## MoPd2Si3 in Pmc21
r2SCAN results
optical reflectivity R at 450 nm: 45 %
optical reflectivity R at 550 nm: 46 %
optical reflectivity R at 633 nm: 46 %
optical reflectivity R at 650 nm: 46 %

## orthorhombic Ca3Cu2In9 in Immm, No. 71
r2SCAN results
optical reflectivity R at 450 nm: 66 %
optical reflectivity R at 550 nm: 63 %
optical reflectivity R at 633 nm: 63 %
optical reflectivity R at 650 nm: 63 %

## tetragonal Ca2RhPt3Si4 in P-4m2, No. 115
r2SCAN results
optical reflectivity R at 450 nm: 51 %
optical reflectivity R at 550 nm: 60 %
optical reflectivity R at 633 nm: 57 %
optical reflectivity R at 650 nm: 58 %

## tetragonal Hf2CoZn in P4/mmm, No. 123
r2SCAN results
optical reflectivity R at 450 nm: 48 %
optical reflectivity R at 550 nm: 50 %
optical reflectivity R at 633 nm: 52 %
optical reflectivity R at 650 nm: 51 %

## tetragonal MnPt in P4/mmm, No. 123
r2SCAN results
optical reflectivity R at 450 nm: 65 %
optical reflectivity R at 550 nm: 66 %
optical reflectivity R at 633 nm: 67 %
optical reflectivity R at 650 nm: 67 %

## tetragonal Y2PtN2 in I4/mmm, No. 139
r2SCAN results
optical reflectivity R at 450 nm: 22 %
optical reflectivity R at 550 nm: 39 %
optical reflectivity R at 633 nm: 49 %
optical reflectivity R at 650 nm: 51 %

## Mg4IrPd3 in P4/mmm
r2SCAN results
optical reflectivity R at 450 nm: 55 %
optical reflectivity R at 550 nm: 59 %
optical reflectivity R at 633 nm: 68 %
optical reflectivity R at 650 nm: 69 %

## tetragonal CaY2Pd3 in P4/mmm, No. 123
r2SCAN results
optical reflectivity R at 450 nm: 37 %
optical reflectivity R at 550 nm: 54 %
optical reflectivity R at 633 nm: 66 %
optical reflectivity R at 650 nm: 67 %

## bcc Fe in Im-3m
r2SCAN results
optical reflectivity R at 450 nm: 47 %
optical reflectivity R at 550 nm: 51 %
optical reflectivity R at 633 nm: 52 %
optical reflectivity R at 650 nm: 52 %

## hexagonal Ti4SnPN2 in P-6m2, No. 187
r2SCAN results
optical reflectivity R at 450 nm: 51 %
optical reflectivity R at 550 nm: 52 %
optical reflectivity R at 633 nm: 55 %
optical reflectivity R at 650 nm: 57 %

## triclinic Ga in P-1, No. 2
r2SCAN results
optical reflectivity R at 450 nm: 87 %
optical reflectivity R at 550 nm: 85 %
optical reflectivity R at 633 nm: 83 %
optical reflectivity R at 650 nm: 82 %

## trigonal Nb3Co4Ga2 in P-3m1, No. 164
r2SCAN results
optical reflectivity R at 450 nm: 60 %
optical reflectivity R at 550 nm: 56 %
optical reflectivity R at 633 nm: 56 %
optical reflectivity R at 650 nm: 55 %

## rhombohedral Y2RuGa3 in R-3m, No. 166
r2SCAN results
optical reflectivity R at 450 nm: 46 %
optical reflectivity R at 550 nm: 49 %
optical reflectivity R at 633 nm: 52 %
optical reflectivity R at 650 nm: 52 %

## tetragonal V5WSi2 in P-4m2, No. 115
r2SCAN results
optical reflectivity R at 450 nm: 58 %
optical reflectivity R at 550 nm: 59 %
optical reflectivity R at 633 nm: 58 %
optical reflectivity R at 650 nm: 58 %

## NiScS2 in P3m1
r2SCAN results
optical reflectivity R at 450 nm: 29 %
optical reflectivity R at 550 nm: 35 %
optical reflectivity R at 633 nm: 39 %
optical reflectivity R at 650 nm: 38 %

## orthorhombic SrPdAl4 in Cmcm, No. 63
r2SCAN results
optical reflectivity R at 450 nm: 63 %
optical reflectivity R at 550 nm: 62 %
optical reflectivity R at 633 nm: 64 %
optical reflectivity R at 650 nm: 64 %

## orthorhombic Mg5In in Cmmm, No. 65
r2SCAN results
optical reflectivity R at 450 nm: 87 %
optical reflectivity R at 550 nm: 86 %
optical reflectivity R at 633 nm: 87 %
optical reflectivity R at 650 nm: 87 %

## tetragonal SrMgIn in P4/nmm, No. 129
r2SCAN results
optical reflectivity R at 450 nm: 47 %
optical reflectivity R at 550 nm: 64 %
optical reflectivity R at 633 nm: 65 %
optical reflectivity R at 650 nm: 64 %

## orthorhombic HfTaAs in Pnma, No. 62
r2SCAN results
optical reflectivity R at 450 nm: 50 %
optical reflectivity R at 550 nm: 53 %
optical reflectivity R at 633 nm: 53 %
optical reflectivity R at 650 nm: 53 %

## tetragonal MgMnPt6 in P4/mmm, No. 123
r2SCAN results
optical reflectivity R at 450 nm: 70 %
optical reflectivity R at 550 nm: 58 %
optical reflectivity R at 633 nm: 61 %
optical reflectivity R at 650 nm: 62 %

## monoclinic Ag2Au8Bi in C2/m, No. 12
r2SCAN results
optical reflectivity R at 450 nm: 54 %
optical reflectivity R at 550 nm: 63 %
optical reflectivity R at 633 nm: 73 %
optical reflectivity R at 650 nm: 74 %

## LaBi2Sb2 in Cmcm
r²SCAN+rVV10 results
optical reflectivity R at 450 nm: 58 %
optical reflectivity R at 550 nm: 59 %
optical reflectivity R at 633 nm: 61 %
optical reflectivity R at 650 nm: 61 %

## orthorhombic CaIrIn2Ga2 in Pmma, No. 51
r2SCAN results
optical reflectivity R at 450 nm: 59 %
optical reflectivity R at 550 nm: 59 %
optical reflectivity R at 633 nm: 55 %
optical reflectivity R at 650 nm: 54 %

## orthorhombic ScRhAs in Pnma, No. 62
r2SCAN results
optical reflectivity R at 450 nm: 49 %
optical reflectivity R at 550 nm: 45 %
optical reflectivity R at 633 nm: 47 %
optical reflectivity R at 650 nm: 48 %